CaTiF₅ in P2₁/c, No. 14 / r²SCAN+U / Ti–F nearest-neighbor distance: 1.91 Å / Ca–F nearest-neighbor distance: 2.21 Å
Sc₈IrCu₂ in C2/m, No. 12 / r²SCAN / Sc–Cu nearest-neighbor distance: 2.55 Å / Sc–Ir nearest-neighbor distance: 2.71 Å
Tb₃Ir₂Ge₃ in Cmcm, No. 63 / r²SCAN / Ir–Ge nearest-neighbor distance: 2.48 Å / Tb–Ir nearest-neighbor distance: 2.99 Å / Tb–Ge nearest-neighbor distance: 3.00 Å
Ti₂Ta₈Ir in C2/m, No. 12 / r²SCAN / Ta–Ir nearest-neighbor distance: 2.78 Å / Ti–Ta nearest-neighbor distance: 2.80 Å
Ba₂V₃HP₆O₂₂ in P1̄, No. 2 / r²SCAN+U / H–O nearest-neighbor distance: 1.19 Å / P–O nearest-neighbor distance: 1.50 Å / V–O nearest-neighbor distance: 1.92 Å / Ba–O nearest-neighbor distance: 2.70 Å
Mg₅PdIn₂Ga₂ in P4/mbm, No. 127 / r²SCAN / Mg–Pd nearest-neighbor distance: 2.72 Å / Mg–Ga nearest-neighbor distance: 2.75 Å / In–Ga nearest-neighbor distance: 2.85 Å
Cs₃TlBr₆ in P2₁/c, No. 14 / r²SCAN+rVV10 / Tl–Br nearest-neighbor distance: 2.75 Å / Cs–Br nearest-neighbor distance: 3.43 Å
PdAuZn in Cm, No. 8 / r²SCAN / Pd–Zn nearest-neighbor distance: 2.62 Å / Au–Zn nearest-neighbor distance: 2.69 Å / minimum Au–Au interatomic distance: 2.74 Å
Fe15Ir in Pm-3m / r²SCAN / minimum Fe–Fe interatomic distance: 2.46 Å / Fe–Ir nearest-neighbor distance: 2.53 Å
TiMnCo₂Ir₂In₂ in P4̄m2, No. 115 / r²SCAN / Ir–In nearest-neighbor distance: 2.67 Å / Ti–Ir nearest-neighbor distance: 2.67 Å / Co–In nearest-neighbor distance: 2.68 Å / Mn–Co nearest-neighbor distance: 2.68 Å
HfAuZn2 in P4/mmm / r²SCAN / Hf–Au nearest-neighbor distance: 2.84 Å / minimum Zn–Zn interatomic distance: 2.84 Å
MgFe₂Rh₃ in P4/mmm, No. 123 / r²SCAN / Fe–Rh nearest-neighbor distance: 2.55 Å / Mg–Rh nearest-neighbor distance: 2.71 Å
LaBiSe₃ in Cmcm, No. 63 / r²SCAN+rVV10 / Bi–Se nearest-neighbor distance: 2.83 Å / La–Se nearest-neighbor distance: 2.97 Å
Mg₆AgSn in P6̄m2, No. 187 / r²SCAN / minimum Mg–Mg interatomic distance: 3.02 Å / Mg–Ag nearest-neighbor distance: 3.06 Å / Mg–Sn nearest-neighbor distance: 3.10 Å
monazite-type strontium chromate / r²SCAN / Cr–O nearest-neighbor distance: 1.63 Å / Sr–O nearest-neighbor distance: 2.58 Å
HfNi₂ZnAl₄ in I4/mmm, No. 139 / r²SCAN / Ni–Al nearest-neighbor distance: 2.39 Å / Hf–Zn nearest-neighbor distance: 2.81 Å
LiSrIBr₂ in P2₁/m, No. 11 / r²SCAN+rVV10 / Li–Br nearest-neighbor distance: 2.53 Å / Sr–Br nearest-neighbor distance: 3.10 Å / Sr–I nearest-neighbor distance: 3.30 Å
Mg₂PtSi₂ in P4/mbm, No. 127 / r²SCAN / minimum Si–Si interatomic distance: 2.35 Å / Pt–Si nearest-neighbor distance: 2.42 Å / Mg–Si nearest-neighbor distance: 2.74 Å
Cs₄LaU₃Se₈ in R3̄m, No. 166 / r²SCAN+rVV10 / U–Se nearest-neighbor distance: 2.97 Å / La–Se nearest-neighbor distance: 3.02 Å / Cs–Se nearest-neighbor distance: 3.57 Å
ZnMn₄S₈ in R3̄m, No. 166 / r²SCAN / Mn–S nearest-neighbor distance: 2.36 Å / Zn–S nearest-neighbor distance: 2.50 Å
Cs₃LaNp₂Te₆ in C2/m, No. 12 / r²SCAN+rVV10 / Np–Te nearest-neighbor distance: 3.19 Å / La–Te nearest-neighbor distance: 3.24 Å / Cs–Te nearest-neighbor distance: 3.78 Å
Rb3MgMn2F9 in P-3m1 / r²SCAN+U / Mg–F nearest-neighbor distance: 2.01 Å / Mn–F nearest-neighbor distance: 2.12 Å / Rb–F nearest-neighbor distance: 2.95 Å
Y₃FeCo₈ in R3̄m, No. 166 / r²SCAN / minimum Co–Co interatomic distance: 2.37 Å / Fe–Co nearest-neighbor distance: 2.50 Å / Y–Co nearest-neighbor distance: 2.93 Å
ScMgGa₂ in Cmcm, No. 63 / r²SCAN / minimum Ga–Ga interatomic distance: 2.51 Å / Mg–Ga nearest-neighbor distance: 2.80 Å / Sc–Ga nearest-neighbor distance: 2.88 Å
Sr₅Pd₂Sn in I4/mcm, No. 140 / r²SCAN / minimum Pd–Pd interatomic distance: 2.80 Å / Sr–Pd nearest-neighbor distance: 3.23 Å / Sr–Sn nearest-neighbor distance: 3.55 Å
YInS₃ in R3̄, No. 148 / r²SCAN / In–S nearest-neighbor distance: 2.59 Å / Y–S nearest-neighbor distance: 2.70 Å
YScAl in I4mm, No. 107 / r²SCAN / Sc–Al nearest-neighbor distance: 2.97 Å / Y–Al nearest-neighbor distance: 3.15 Å
Ag3TcCl7 in Cm / r²SCAN+rVV10 / Tc–Cl nearest-neighbor distance: 2.34 Å / Ag–Cl nearest-neighbor distance: 2.53 Å
Pd₉Cu₂In in P4/mmm, No. 123 / r²SCAN / Pd–Cu nearest-neighbor distance: 2.70 Å / minimum Pd–Pd interatomic distance: 2.70 Å / Pd–In nearest-neighbor distance: 2.77 Å
ScTiGe in P-62m / r²SCAN / Ti–Ge nearest-neighbor distance: 2.64 Å / Sc–Ge nearest-neighbor distance: 2.88 Å
BaBe₂AsP in I4mm, No. 107 / r²SCAN / Be–P nearest-neighbor distance: 2.26 Å / Be–As nearest-neighbor distance: 2.32 Å / Ba–P nearest-neighbor distance: 3.33 Å
silver aluminum telluride (AgAlTe₂) in Pmn2₁, No. 31 / r²SCAN+rVV10 / Al–Te nearest-neighbor distance: 2.51 Å / Ag–Te nearest-neighbor distance: 2.73 Å